Computed values

Within r²SCAN+rVV10, melt-quenched amorphous As14Sb22Se64 (remark: a learned potential made the glass) is found to have a phonon entropy S_ph (T = 300 K) of 5.29 k_B per atom and a ZPVE of 23.3 meV atom⁻¹.